First-principles data

## PbBi4S7 [C2/m]
DFT-r2SCAN results
cell volume (Z = 2): 643.2 Å³
volume per atom: 26.80 Å³

## PbAgCs$_{2}$F$_{6}$ [Fm$\bar{3}$m]
DFT-r2SCAN results
cell volume: 782.8 Å³
number of formula units Z: 4

## AuFe [P4/nmm]
DFT-r2SCAN results
cell volume: 59.68 Å³
number of formula units Z: 2

## Sc3CuSiSe7 [P63]
PET-MAD-S 1.6+D3(BJ) (machine-learned potential) results
cell volume: 496.9 Å³
number of formula units Z: 2
volume per atom: 20.71 Å³

## Al$_{8}$RhTi$_{2}$ [P4/mmm]
SevenNet-0 (machine-learned potential) results
cell volume (11 atoms): 176.8 Å³
volume per atom: 16.07 Å³

## Mn$_{3}$N [P$\bar{6}$m2]
DFT-HSE06 results
cell volume: 35.39 Å³
number of atoms in the cell: 4
volume per atom: 8.847 Å³

## Sn$_{2}$RhIr$_{3}$Ti$_{2}$ [C222]
DFT-HSE06 results
cell volume (16 atoms): 248.0 Å³

## ZrIn$_{2}$Se$_{3}$ [P2$_{1}$/m]
DFT-r2SCAN results
cell volume (Z = 2): 342.0 Å³

## Ga$_{3}$Ba$_{7}$ [P6$_{3}$mc]
r²SCAN+rVV10 results
cell volume (Z = 2): 918.4 Å³

## Pb$_{2}$AuZr [P4/nmm]
PET-MAD-S 1.6 (machine-learned potential) results
cell volume (8 atoms): 189.3 Å³

## AuRh$_{2}$Ge [Fm$\bar{3}$m]
vdW-DF3-opt2 results
cell volume (Z = 4): 239.3 Å³
volume per atom: 14.96 Å³

## cubic CdCsBr$_{3}$
DFT-PBEsol results
cell volume (5 atoms): 165.3 Å³